Simulation summary

According to r²SCAN, the 119Sn Mössbauer spectrum of CuInSn (F-43m) has a Sn Mössbauer isomer shift with respect to CaSnO3 or SnO2 of 2.18 mm/s and a Mössbauer quadrupole splitting of tin of 0.00 mm/s.
According to SOGGA, SnNi3 (I4/mmm) (remark: without LO-TO splitting) has a highest-frequency Γ mode without LO–TO splitting of 270 cm^-1.